[r2SCAN+rVV10] manganese phosphorus triselenide in R-3: net magnetization = 0.00 Bohr magnetons per atom
[r2SCAN+U] MnNiAg2O4 in P2/m: net magnetization = 0.00 Bohr magnetons per atom
[r2SCAN+rVV10] In2Se5 in P212121: net magnetization = 0.00 Bohr magnetons per atom
[r2SCAN+U] CoLiNa3TeO6 in C2: net magnetization = 0.25 Bohr magnetons per atom
[PBEsol] ZnPrLaCa in I4/mmm: net magnetization = 0.70 Bohr magnetons per atom
[r2SCAN+U] ZnCuF4 in Cmmm: net magnetization = 0.00 Bohr magnetons per atom
[r2SCAN] Li2NiAl4 in Cmcm: net magnetization = 0.00 Bohr magnetons per atom
[r2SCAN] metaboric acid in P212121: net magnetization = 0.00 Bohr magnetons per atom
[r2SCAN] zinc titanium nitride in R-3m: net magnetization = 0.00 Bohr magnetons per atom
[r2SCAN] Y5Sb3 in P63/mcm (remark: the magnetic order is undecided): net magnetization = 0.16 Bohr magnetons per atom
[PBEsol] Ho-211 (CuHo2BaO5) (remark: in its own antiferromagnetic order; 4f moments left out): net magnetization = 0.00 Bohr magnetons per atom
[HSE06] Cr4SnS8 in F-43m, (001) surface, 5.0 Å film: net magnetization = 0.92 Bohr magnetons per atom
[r2SCAN] Nb2PuLiN4 in P2/m: net magnetization = 0.00 Bohr magnetons per atom
[rVV10] vanadium ditelluride in P-6m2, +2% (0001) biaxial strain: net magnetization = 0.32 Bohr magnetons per atom
[r2SCAN+rVV10] Y4TeS2 in R-3m: net magnetization = 0.03 Bohr magnetons per atom
[HSE06+D3] cadmium selenide in P6222: net magnetization = 0.00 Bohr magnetons per atom